Computed values

DFT (r2SCAN) predicts that Ag3 Ga6 Zn1 (space group P-3m1) has a nearest-neighbour Zn–Ga distance of 2.68 Å, a closest Ga–Ga contact distance of 2.76 Å and a nearest-neighbour Ag–Ga distance of 2.77 Å.
DFT (r2SCAN) gives Ba1 In11 Sn1 (space group C2/m) a closest In–In contact distance of 3.06 Å, a nearest-neighbour In–Sn distance of 3.14 Å and a nearest-neighbour Ba–Sn distance of 3.82 Å.
DFT (r2SCAN) predicts that Mn1 Sc2 Zn3 (space group P63/mmc) has a closest Zn–Zn contact distance of 2.58 Å, a nearest-neighbour Mn–Zn distance of 2.62 Å and a nearest-neighbour Sc–Zn distance of 3.04 Å.
DFT (r2SCAN) gives Ti6Pd5Pt (space group Cmmm) a nearest-neighbour Ti–Pd distance of 2.77 Å and a nearest-neighbour Ti–Pt distance of 2.77 Å.
DFT (r2SCAN) gives VMoSi4 (space group C2/m) a closest Si–Si contact distance of 2.55 Å, a nearest-neighbour V–Si distance of 2.55 Å and a nearest-neighbour Mo–Si distance of 2.60 Å.
DFT (r2SCAN) predicts that Li2Ta4O11 (space group R-3c) has a nearest-neighbour Ta–O distance of 1.96 Å and a nearest-neighbour Li–O distance of 1.99 Å.
DFT (r2SCAN) gives Ba2 Cu3 Lu1 O7 (space group Pmmm) a nearest-neighbour Cu–O distance of 1.85 Å, a nearest-neighbour Lu–O distance of 2.35 Å and a nearest-neighbour Ba–O distance of 2.72 Å.
DFT (r2SCAN) gives C1 N1 Ti4 (space group P2/m) a nearest-neighbour Ti–N distance of 2.09 Å and a nearest-neighbour Ti–C distance of 2.10 Å.
DFT (r2SCAN) predicts that Co1 Ga4 Rh2 (space group R-3m) has a nearest-neighbour Rh–Ga distance of 2.49 Å and a nearest-neighbour Co–Ga distance of 2.58 Å.
r2SCAN+U gives Cs1 O4 Rb2 U1 (space group C2/m) a nearest-neighbour U–O distance of 2.02 Å, a nearest-neighbour Rb–O distance of 2.75 Å and a nearest-neighbour Cs–O distance of 3.00 Å.
DFT (r2SCAN) predicts that Pd1 Pr1 Si1 (space group P21/c) has a closest Si–Si contact distance of 2.37 Å, a nearest-neighbour Pd–Si distance of 2.44 Å and a nearest-neighbour Pr–Pd distance of 3.01 Å.
DFT (r2SCAN) gives B2 Cu5 Pd5 (space group F-43m) a nearest-neighbour Pd–B distance of 2.14 Å and a closest Cu–Cu contact distance of 2.48 Å.
r2SCAN+U gives K4 O17 Si4 U3 (space group C2/m) a nearest-neighbour Si–O distance of 1.62 Å, a nearest-neighbour U–O distance of 2.01 Å and a nearest-neighbour K–O distance of 2.80 Å.
DFT (r2SCAN) predicts that Fe1 Ir2 O12 Sr6 (space group C2/m) has a nearest-neighbour Ir–O distance of 1.94 Å, a nearest-neighbour Fe–O distance of 1.98 Å and a nearest-neighbour Sr–O distance of 2.43 Å.
DFT (r2SCAN) predicts that Na2 S3 Ti1 (space group C2/m) has a nearest-neighbour Ti–S distance of 2.44 Å and a nearest-neighbour Na–S distance of 2.69 Å.
DFT (r2SCAN) predicts that Mg1 Ni2 O5 (space group Cmcm) has a closest O–O contact distance of 1.38 Å, a nearest-neighbour Ni–O distance of 1.87 Å and a nearest-neighbour Mg–O distance of 1.96 Å.
r2SCAN+rVV10 predicts that C6H5N5 (space group P-1) has a nearest-neighbour C–H distance of 1.08 Å and a nearest-neighbour C–N distance of 1.30 Å.
DFT (r2SCAN) predicts that ScPtGaGe (space group Cmc21) has a nearest-neighbour Ga–Ge distance of 2.55 Å, a nearest-neighbour Pt–Ge distance of 2.56 Å and a nearest-neighbour Sc–Pt distance of 2.81 Å.
r2SCAN+U gives Ca3 O6 Pu1 (space group R-3) a nearest-neighbour Pu–O distance of 2.06 Å and a nearest-neighbour Ca–O distance of 2.30 Å.
r2SCAN+rVV10 gives C8H16Cl2N4O2 (space group P21) a nearest-neighbour H–O distance of 0.97 Å, a nearest-neighbour H–N distance of 1.03 Å, a nearest-neighbour C–H distance of 1.08 Å, a closest N–N contact distance of 1.31 Å, a nearest-neighbour C–N distance of 1.35 Å and a nearest-neighbour C–O distance of 1.40 Å.
r2SCAN+rVV10 gives C8H5Mn2NO8 (space group P-1) a nearest-neighbour H–O distance of 0.97 Å, a nearest-neighbour H–C distance of 1.08 Å, a nearest-neighbour C–O distance of 1.24 Å, a nearest-neighbour N–C distance of 1.33 Å, a closest C–C contact distance of 1.39 Å and a nearest-neighbour Mn–O distance of 2.09 Å.
DFT (r2SCAN) gives Ba12 Ca6 Sr1 (space group R-3) a nearest-neighbour Sr–Ca distance of 3.96 Å and a nearest-neighbour Ba–Ca distance of 4.18 Å.
r2SCAN+rVV10 gives F3 Rb1 Sn1 (space group Pmmn) a nearest-neighbour Sn–F distance of 2.03 Å and a nearest-neighbour Rb–F distance of 2.76 Å.
DFT (r2SCAN) gives RbLiHfF6 (space group P-31c) a nearest-neighbour Hf–F distance of 2.00 Å, a nearest-neighbour Li–F distance of 2.04 Å and a nearest-neighbour Rb–F distance of 2.82 Å.
r2SCAN+U gives Ba2 F8 U1 (space group I4/mmm) a nearest-neighbour U–F distance of 2.30 Å and a nearest-neighbour Ba–F distance of 2.68 Å.
DFT (r2SCAN) predicts that In1 O6 Ru1 Zn2 (space group C2/c) has a nearest-neighbour Ru–O distance of 1.89 Å, a nearest-neighbour Zn–O distance of 1.92 Å and a nearest-neighbour In–O distance of 2.12 Å.
r2SCAN+rVV10 predicts that C5H4ClN3O2 (space group Pnma) has a nearest-neighbour H–N distance of 1.01 Å, a nearest-neighbour C–H distance of 1.08 Å, a nearest-neighbour O–N distance of 1.23 Å, a nearest-neighbour C–N distance of 1.32 Å and a nearest-neighbour C–Cl distance of 1.73 Å.
DFT (r2SCAN) gives Au1 Ni3 P8 (space group R-3) a closest P–P contact distance of 2.19 Å, a nearest-neighbour Ni–P distance of 2.27 Å and a nearest-neighbour Au–P distance of 2.45 Å.
DFT (r2SCAN) predicts that Cu1 Mn2 Rh9 (space group P4/mmm) has a nearest-neighbour Mn–Rh distance of 2.67 Å, a nearest-neighbour Rh–Cu distance of 2.67 Å and a closest Rh–Rh contact distance of 2.67 Å.
DFT (r2SCAN) predicts that Er2 O4 Sr1 (space group Pnma) has a nearest-neighbour Er–O distance of 2.19 Å and a nearest-neighbour Sr–O distance of 2.59 Å.
DFT (r2SCAN) predicts that Ag1 Ba1 Mg1 Zn2 (space group Imm2) has a closest Zn–Zn contact distance of 2.69 Å, a nearest-neighbour Mg–Zn distance of 2.75 Å, a nearest-neighbour Mg–Ag distance of 2.76 Å and a nearest-neighbour Ba–Ag distance of 3.45 Å.
DFT (r2SCAN) gives In1 Pd3 Ti2 (space group P-3m1) a nearest-neighbour Ti–Pd distance of 2.59 Å and a nearest-neighbour Pd–In distance of 2.75 Å.